Calculations on AgGaO$_2$ (I$\bar{4}$2d, #122) with DFT-r2SCAN yield a vibrational entropy (50 K) of 19.6 J/(mol K), a vibrational entropy (100 K) of 44.0 J/(mol K), a vibrational entropy (200 K) of 83.2 J/(mol K), a vibrational entropy (298 K) of 112.8 J/(mol K), a vibrational entropy (600 K) of 174.4 J/(mol K) and a vibrational entropy (1000 K) of 223.6 J/(mol K).
Calculations on LaEr3S6 (P21/m) with DFT-r2SCAN yield a vibrational entropy (50 K) of 35 J/(mol K), a vibrational entropy (100 K) of 107 J/(mol K), a vibrational entropy (200 K) of 233 J/(mol K), a vibrational entropy (298 K) of 322 J/(mol K), a vibrational entropy (600 K) of 489 J/(mol K) and a vibrational entropy (1000 K) of 615 J/(mol K).
With DFT-r2SCAN, we obtain for LaCu$_3$S$_3$ (P$\bar{3}$1m, #162) a vibrational entropy (50 K) of 30.1 J/(mol K), a vibrational entropy (100 K) of 88.9 J/(mol K), a vibrational entropy (200 K) of 181.3 J/(mol K), a vibrational entropy (298 K) of 244.3 J/(mol K), a vibrational entropy (600 K) of 362.6 J/(mol K) and a vibrational entropy (1000 K) of 450.8 J/(mol K).
With DFT-r2SCAN, we obtain for SrZnB2O5 (C2) a vibrational entropy (50 K) of 15.3 J/(mol K), a vibrational entropy (100 K) of 48.6 J/(mol K), a vibrational entropy (200 K) of 112.5 J/(mol K), a vibrational entropy (298 K) of 164.7 J/(mol K), a vibrational entropy (600 K) of 282.6 J/(mol K) and a vibrational entropy (1000 K) of 384.3 J/(mol K).
With r2SCAN+U, we obtain for CoGa2O4 (Imma) a vibrational entropy (50 K) of 4.2 J/(mol K), a vibrational entropy (100 K) of 23.1 J/(mol K), a vibrational entropy (200 K) of 72.8 J/(mol K), a vibrational entropy (298 K) of 119.7 J/(mol K), a vibrational entropy (600 K) of 224.0 J/(mol K) and a vibrational entropy (1000 K) of 309.4 J/(mol K).
With r2SCAN+rVV10, we obtain for CdSbP (C2) a vibrational entropy (50 K) of 20.4 J/(mol K), a vibrational entropy (100 K) of 48.0 J/(mol K), a vibrational entropy (200 K) of 88.2 J/(mol K), a vibrational entropy (298 K) of 115.2 J/(mol K), a vibrational entropy (600 K) of 165.6 J/(mol K) and a vibrational entropy (1000 K) of 203.4 J/(mol K).
Calculations on TiW$_7$ (Im$\bar{3}$m, #229) with DFT-r2SCAN yield a vibrational entropy (50 K) of 15.2 J/(mol K), a vibrational entropy (100 K) of 72.0 J/(mol K), a vibrational entropy (200 K) of 176.0 J/(mol K), a vibrational entropy (298 K) of 248.0 J/(mol K), a vibrational entropy (600 K) of 383.2 J/(mol K) and a vibrational entropy (1000 K) of 484.0 J/(mol K).
Calculations on MgV$_2$O$_6$ (Amm2, #38) with DFT-r2SCAN yield a vibrational entropy (50 K) of 17.1 J/(mol K), a vibrational entropy (100 K) of 47.7 J/(mol K), a vibrational entropy (200 K) of 111.6 J/(mol K), a vibrational entropy (298 K) of 167.4 J/(mol K), a vibrational entropy (600 K) of 295.2 J/(mol K) and a vibrational entropy (1000 K) of 402.3 J/(mol K). In the lab, MgV2O6 (C2/m) shows a standard entropy of 161 J/(mol K) (298 K).